ZrPdSn (F-43m) by r²SCANh => unit cell volume (12 atoms) 255.1 Å³, volume per atom 21.26 Å³
I-Cu2WS4 (I-42m) by DFT-r2SCAN => unit cell volume 311.6 Å³, number of atoms in the cell 14
CsTiO6I (P312) by r²SCAN+D3(BJ) => conventional cell volume (Z = 1) 155.6 Å³
zircon-type ZrSiO4 by r²SCAN+D3(BJ) => volume of the conventional unit cell (24 atoms) 261.0 Å³